DFT results

r²SCAN gives KAgO in Cmcm a unit cell volume (12 atoms) of 295.1 Å³ and a volume per atom of 24.59 Å³.
PET-MAD-S 1.6 (machine-learned potential) gives PbSnBi2 in R3m a unit cell volume (hexagonal axes, 12 atoms) of 518.0 Å³.
GGA-PBEsol predicts that HfPd2In in P4/mmm has a conventional cell volume of 70.94 Å³ and a number of formula units Z of 1.
r2SCAN+rVV10 predicts that Na2CuMnCl6 in P2_1/c has a unit cell volume (Z = 2) of 413.6 Å³.
PET-OMat-S+D3(BJ) (machine-learned potential) predicts that CsRbScTlCl6 in F-43m has a unit-cell volume (40 atoms) of 1332 Å³.
r²SCAN predicts that TaPt4 in I4/m has a unit-cell volume (10 atoms) of 155.8 Å³ and a volume per atom of 15.58 Å³.
r²SCAN predicts that Nb5Ga3 in I4/mcm has a conventional cell volume of 537.9 Å³ and a number of formula units Z of 4.
r²SCAN gives Ca2CdSbBi in Cmc2_1 a cell volume of 610.3 Å³ and a number of atoms in the cell of 20.
r²SCAN gives Th2FeSb2 in Pn-3m a unit-cell volume of 274.9 Å³ and a number of atoms in the cell of 10.
r²SCAN gives NiRh5Pt6 in Immm a cell volume V of 344.6 Å³ and a number of atoms in the cell of 24.
rev-vdW-DF2 gives SnBiO2Cl in I4mm a unit cell volume (10 atoms) of 188.9 Å³.
r2SCAN+rVV10 gives In6Se3S2 in P2_1/m a unit cell volume of 629.9 Å³, a number of atoms in the cell of 22 and a volume per atom of 28.63 Å³.
r²SCAN gives Ba3GeO4 in P4/mmm a unit cell volume of 157.1 Å³, a number of formula units Z of 1 and a volume per atom of 19.64 Å³.
DFT-LDA gives BaCa2Sb2 in P-3m1 a unit-cell volume (Z = 1) of 181.3 Å³.
RPBE predicts that Sc6BiSb in P-6m2 has a unit cell volume (Z = 1) of 192.3 Å³.
HISS predicts that Ta3ZrVN5 in P3m1 has a unit cell volume of 104.0 Å³ and a number of formula units Z of 1.
r2SCAN+U+rVV10 predicts that TlGeVBr6 in P312 has a conventional cell volume of 289.3 Å³ and a number of atoms in the cell of 9.
DFT-LDA gives LaAg5 in P6/mmm a unit cell volume (6 atoms) of 118.4 Å³.
PET-OMat-S (machine-learned potential) gives LiBiHfTiO6 in F-43m a unit cell volume (40 atoms) of 507.3 Å³.
SevenNet-l3i5 (machine-learned potential) gives SnSi2O6 in C2 a unit cell volume of 265.9 Å³ and a number of formula units Z of 2.
r2SCAN+rVV10 gives Cs2Sn4Se9 in P1 a conventional cell volume (15 atoms) of 488.6 Å³.
GGA-PBE predicts that Cs3KTa2Cl12 in P-4m2 has a cell volume (18 atoms) of 577.8 Å³.
vdW-DF2 gives TiPBr in P-6m2 a volume of the unit cell (6 atoms) of 153.7 Å³.
r²SCAN gives SrSnO3 in C2/m a volume of the unit cell of 301.6 Å³ and a number of formula units Z of 4.